Formula, Symmetry, Case, Theory, Remark, Result, measured
Na2Mg(SO4)2·4H2O, P21/c, -, DFT-HSE06, -, ion-clamped dielectric constant 2.19; real part of the refractive index 1.48; optical anisotropy Δn 0.004; optical reflectivity at photon energies below E_g 0.037; electronic polarisability 16.6 Å³ per formula unit, "refractive index 1.486 (bloedite, at 589 nm), size of the birefringence 0.004 (bloedite, single crystal, at 589 nm)"
Pb4CdSTe4, R3m, +3.6% shear strain between [11-20] and [1-100], PET-OMat-S (machine-learned potential), -, lowest zone-center optical phonon frequency (negative if imaginary) 18.01 cm⁻¹, -
monoclinic Ca₂Ru₂B₂C, C2/m, -, DFT-r2SCAN, -, ratio of absorption cross-section to particle volume for a small sphere suspended in water at wavelengths of 400 to 700 nm 13 μm²/μm³; ratio of absorption cross-section to particle volume for a small sphere suspended in water at wavelengths of 700 to 1350 nm 7.0 μm²/μm³, -
trigonal Mo₂C, P3̄1m, dilute-limit Cu incorporation, DFT-r2SCAN, it replaces Mo, solution energy at the solubility limit 1.35 eV; volume change -1.9 Å³ per solute atom, -